formula & symmetry & case & functional & result & lab value \\
\hline
orthorhombic TcCl₄ (technetium(IV) chloride) & #61 & evaluated at temperature T = 300 K & r2SCAN+rVV10 & size of cubic forces relative to harmonic forces in per cent for classical thermal motion 16; percentage contribution of four-phonon processes to the scattering of heat-carrying phonons 19; Wigner coherence term as a percentage of total κL 11 & - \\
hexagonal YZrNi₄Ga₂ & #187 & - & r²SCAN & Ni–Ga nearest-neighbor distance 2.43 Å; Zr–Ni nearest-neighbor distance 2.60 Å; Y–Ni nearest-neighbor distance 2.86 Å & - \\
orthorhombic MgCO₃ (magnesium carbonate) & #62 & - & r²SCAN & formation energy per atom -2.17 eV atom⁻¹ & MgCO3 (magnesite, R-3c): formation enthalpy = -1095.8 kJ/mol (298.15 K) \\
TmPtAl & Pnma & - & r²SCAN & plasma energy ħω_p 3.8 eV; vF,rms 0.51 ×10⁶ m/s; electron–phonon coupling-weighted log-average phonon energy ħω_log 11 meV; coupling-weighted RMS phonon energy 17 meV; λ⟨(ħω)²⟩ 100 meV²; energy below which phonons contribute 50% of the EPC constant λ 11 meV & - \\
orthorhombic LaYInSn & #38 & - & r²SCAN & interband contribution to ε2 at 3 eV 12; interband contribution to ε2 at 5 eV 11 & - \\
trigonal CuCoGaF₆ & #163 & - & r2SCAN+U shifted to the HSE06 gap & n∞ 1.59; high-frequency dielectric constant ε∞ 2.52; index of refraction n for 589 nm light 1.65; static electronic birefringence 0.021; optical anisotropy Δn (589 nm) 0.020; direct absorption edge (α = 1 μm⁻¹) 2.43 eV & - \\
PrPS4 & I41/acd & - & r²SCAN & F_vib including zero-point energy at 50 K 46 meV per atom; F_vib including zero-point energy at 100 K 43 meV per atom; F_vib including zero-point energy at 200 K 27 meV per atom; F_vib including zero-point energy at 298 K 2 meV per atom; F_vib including zero-point energy at 600 K -114 meV per atom; F_vib including zero-point energy at 1000 K -326 meV per atom & - \\
monoclinic Mg₈Ga₂Ge & #12 & - & r²SCAN & modulus of rigidity 20.1 GPa; Young's modulus (Y) 52.7 GPa; ν 0.31; density ρ 2.94 g cm⁻³; bulk modulus B 44.7 GPa; universal anisotropy index A^U 2.8 & - \\